Y3ScS6 (space group P21/m), at 600 K by r²SCAN → cubic anharmonic force as a percentage of the harmonic force at classical thermal displacements 23, percent 4-phonon contribution to τ⁻¹ of heat-carrying phonons 8, percent of lattice heat conduction due to interband phonon tunneling 20
matsubaraite (Ti₅Sr₄Si₄O₂₂) (space group C2/m, monoclinic), at a temperature of 300 K by r²SCAN → cubic anharmonic force as a percentage of the harmonic force at classical thermal displacements 14, percent 4-phonon contribution to τ⁻¹ of heat-carrying phonons 9, percent of lattice heat conduction due to interband phonon tunneling 20
MoAlO₄ (space group Cmmm, orthorhombic), at a temperature of 600 K by r²SCAN+U → cubic anharmonic force as a percentage of the harmonic force at classical thermal displacements 19, percent 4-phonon contribution to τ⁻¹ of heat-carrying phonons 9, percent of lattice heat conduction due to interband phonon tunneling 7
RhMgCuF₆ (space group P4₂nm, tetragonal), at a temperature of 300 K by r²SCAN → cubic anharmonic force as a percentage of the harmonic force at classical thermal displacements 21, percent 4-phonon contribution to τ⁻¹ of heat-carrying phonons 10, percent of lattice heat conduction due to interband phonon tunneling 17
Er3Au3Sb4 (space group I-43d), at 300 K by r²SCAN → cubic anharmonic force as a percentage of the harmonic force at classical thermal displacements 20, percent 4-phonon contribution to τ⁻¹ of heat-carrying phonons 5
Ba2TiSnO6 (space group Fm-3m), at 600 K by r²SCAN → cubic anharmonic force as a percentage of the harmonic force at classical thermal displacements 20, percent 4-phonon contribution to τ⁻¹ of heat-carrying phonons 11, percent of lattice heat conduction due to interband phonon tunneling 15
Pb₂CuB₂O₆ (space group P2₁/c, monoclinic), at a temperature of 300 K by r²SCAN → cubic anharmonic force as a percentage of the harmonic force at classical thermal displacements 14, percent 4-phonon contribution to τ⁻¹ of heat-carrying phonons 15, percent of lattice heat conduction due to interband phonon tunneling 23
orthorhombic Fe3B (space group Pnma), at 600 K by r²SCAN → cubic anharmonic force as a percentage of the harmonic force at classical thermal displacements 19, percent 4-phonon contribution to τ⁻¹ of heat-carrying phonons 12, percent of lattice heat conduction due to interband phonon tunneling 7
ZnMgO₂ (space group P3m1, trigonal), at a temperature of 300 K by r²SCAN → cubic anharmonic force as a percentage of the harmonic force at classical thermal displacements 19, percent 4-phonon contribution to τ⁻¹ of heat-carrying phonons 11, percent of lattice heat conduction due to interband phonon tunneling 3
Y3RuO7 (space group Amm2), at 300 K by r²SCAN → cubic anharmonic force as a percentage of the harmonic force at classical thermal displacements 15, percent 4-phonon contribution to τ⁻¹ of heat-carrying phonons 25, percent of lattice heat conduction due to interband phonon tunneling 32
CrGeSbO₆ (space group P4₂nm, tetragonal), at a temperature of 300 K by r²SCAN+U → cubic anharmonic force as a percentage of the harmonic force at classical thermal displacements 12, percent 4-phonon contribution to τ⁻¹ of heat-carrying phonons 2, percent of lattice heat conduction due to interband phonon tunneling 1
Cr₃FeMn₂O₈ (space group R3̄m, rhombohedral), at a temperature of 600 K by r²SCAN+U → cubic anharmonic force as a percentage of the harmonic force at classical thermal displacements 21, percent 4-phonon contribution to τ⁻¹ of heat-carrying phonons 10, percent of lattice heat conduction due to interband phonon tunneling 4
GaFeF₆ (space group R3̄, rhombohedral), at a temperature of 600 K by r²SCAN+U → cubic anharmonic force as a percentage of the harmonic force at classical thermal displacements 27, percent 4-phonon contribution to τ⁻¹ of heat-carrying phonons 17, percent of lattice heat conduction due to interband phonon tunneling 15
Sc4C3 (space group I-43d), at 300 K by r²SCAN → cubic anharmonic force as a percentage of the harmonic force at classical thermal displacements 13, percent 4-phonon contribution to τ⁻¹ of heat-carrying phonons 12, percent of lattice heat conduction due to interband phonon tunneling 7
MgTi₂O₁₀P₂ (space group P2₁/c, monoclinic), at a temperature of 300 K by r²SCAN → cubic anharmonic force as a percentage of the harmonic force at classical thermal displacements 13, percent 4-phonon contribution to τ⁻¹ of heat-carrying phonons 9, percent of lattice heat conduction due to interband phonon tunneling 11
CaNb2O6 (space group Pbcn), at 600 K by r²SCAN → cubic anharmonic force as a percentage of the harmonic force at classical thermal displacements 21, percent 4-phonon contribution to τ⁻¹ of heat-carrying phonons 13, percent of lattice heat conduction due to interband phonon tunneling 34
Cu₄O₃ (space group I4₁/amd, tetragonal), at a temperature of 300 K by r²SCAN → cubic anharmonic force as a percentage of the harmonic force at classical thermal displacements 20, percent 4-phonon contribution to τ⁻¹ of heat-carrying phonons 14, percent of lattice heat conduction due to interband phonon tunneling 2
InCuY₂S₄ (space group Cmcm, orthorhombic), at a temperature of 300 K by r²SCAN → cubic anharmonic force as a percentage of the harmonic force at classical thermal displacements 20, percent 4-phonon contribution to τ⁻¹ of heat-carrying phonons 23, percent of lattice heat conduction due to interband phonon tunneling 18
Al₂SeS₂ (space group I4₁md, tetragonal), at a temperature of 600 K by r²SCAN+rVV10 → cubic anharmonic force as a percentage of the harmonic force at classical thermal displacements 24, percent 4-phonon contribution to τ⁻¹ of heat-carrying phonons 24, percent of lattice heat conduction due to interband phonon tunneling 7
PdPrKO₃ (space group C2/m, monoclinic), at a temperature of 300 K by r²SCAN → cubic anharmonic force as a percentage of the harmonic force at classical thermal displacements 19, percent 4-phonon contribution to τ⁻¹ of heat-carrying phonons 8, percent of lattice heat conduction due to interband phonon tunneling 7
Er₃PrS₆ (space group P2₁/m, monoclinic), at a temperature of 600 K by r²SCAN → cubic anharmonic force as a percentage of the harmonic force at classical thermal displacements 24, percent 4-phonon contribution to τ⁻¹ of heat-carrying phonons 8, percent of lattice heat conduction due to interband phonon tunneling 14
ZnS (space group P3m1, trigonal), at a temperature of 300 K by r²SCAN → cubic anharmonic force as a percentage of the harmonic force at classical thermal displacements 21, percent 4-phonon contribution to τ⁻¹ of heat-carrying phonons 18, percent of lattice heat conduction due to interband phonon tunneling 2
β-NaFeO2-type CdGeN₂, at a temperature of 300 K by r²SCAN → cubic anharmonic force as a percentage of the harmonic force at classical thermal displacements 15, percent 4-phonon contribution to τ⁻¹ of heat-carrying phonons 4, percent of lattice heat conduction due to interband phonon tunneling 1
EuCl₃ (space group P2₁/m, monoclinic), at a temperature of 300 K by r²SCAN+rVV10 → cubic anharmonic force as a percentage of the harmonic force at classical thermal displacements 22, percent 4-phonon contribution to τ⁻¹ of heat-carrying phonons 5, percent of lattice heat conduction due to interband phonon tunneling 13